Calculated properties

Crystal; Symmetry; System; Functional; Remark; Result
lithium neodymium tetraphosphate; #15; at 300 K; r2SCAN meta-GGA; -; "a-axis lattice thermal conductivity 3.3 W/(m·K); κph ∥ b 3.2 W/(m·K); c-axis phonon thermal conductivity kph 3.0 W/(m·K)"
amorphous InGaZnO4; -; Os on In's site, mean over sites; HSE06 hybrid DFT; "this method failed its lab check; a learned potential made the glass"; "(3+/2+) thermodynamic transition level above the valence band edge 0.92 eV; (3+/2+) thermodynamic transition level below the conduction band edge 1.77 eV; (2+/1+) thermodynamic transition level above the valence band edge 2.11 eV; (2+/1+) thermodynamic transition level below the conduction band edge 0.59 eV"